DFT results

Task: estimate the DFT-PBEsol result for AsFe4Sb (#74).
Answer: cell volume 333.9 Å³, number of formula units Z 4 and volume per atom 13.91 Å³

Q: What does DFT-PBEsol give for Ba4HgPb2 (R-3m)?
A: The cell volume (hexagonal axes) is 869.3 Å³ and the number of atoms in the cell is 21.

Task: estimate the r²SCAN+rVV10 result for cesium aluminum chloride (CsAlCl4) (#62).
Answer: cell volume 745.2 Å³ and number of formula units Z 4

Q: What does r²SCAN+rVV10 give for 1T-TiSe2 (P-3m1)?
A: The cell volume is 66.31 Å³ and the number of formula units Z is 1.

Q: What does DFT-PBE give for hexagonal lithium phosphide (#194)?
A: The cell volume is 117.6 Å³ and the number of formula units Z is 2.

Q: What does DFT-r2SCAN give for LiMnOCl (C2/m)?
A: The cell volume (Z = 4) is 213.1 Å³ and the volume per atom is 13.32 Å³.

Q: What does DFT-PBE give for PtSi2Ti (#31)?
A: The cell volume is 117.2 Å³ and the number of formula units Z is 2.

Task: estimate the DFT-HSE06 result for HfO8SiTi2 (#35).
Answer: cell volume 244.5 Å³ and number of atoms in the cell 24

Q: What does AM05 give for thallous chloride (TlCl) (#225)?
A: The cell volume is 265.8 Å³ and the number of formula units Z is 4.

Q: What does DFT-PBEsol give for I2Rb (#139)?
A: The cell volume is 571.6 Å³ and the number of atoms in the cell is 12.

Task: estimate the DFT-r2SCAN result for Ir16ZnAl15 (Fm-3m).
Answer: cell volume 1715 Å³ and number of formula units Z 4

Q: What does DFT-r2SCAN give for GaKNa2S3 (#14)?
A: The cell volume is 683.2 Å³, the number of formula units Z is 4 and the volume per atom is 24.40 Å³.

Task: estimate the DFT-PBE result for Lu2(CN2)3 (R32).
Answer: cell volume (hexagonal axes) 513.1 Å³ and number of formula units Z 3

Task: estimate the DFT-r2SCAN result for B24Fe11Mn (#6).
Answer: cell volume 255.6 Å³ and number of atoms in the cell 36

Q: What does DFT-PBEsol give for O4RuTa (#47)?
A: The cell volume is 133.2 Å³ and the number of formula units Z is 2.

Q: What does DFT-PBEsol give for Ga4Al3PAs6 (R3m)?
A: The cell volume (hexagonal axes, 42 atoms) is 942.2 Å³.